Simulation summary

When Sn5O6 (space group P2_1/c) is calculated with r2SCAN with spin–orbit coupling, the electrical conductivity per relaxation time σ/τ of the undoped material in its most conductive direction at 900 K is 0.00030 ×10¹⁸ per Ω m s, the electrical conductivity divided by relaxation time (undoped, second-best conducting axis, 900 K) is 0.00017 ×10¹⁸ per Ω m s and the undoped electrical conductivity over relaxation time along the third principal axis at 900 K is 0.00011 ×10¹⁸ per Ω m s.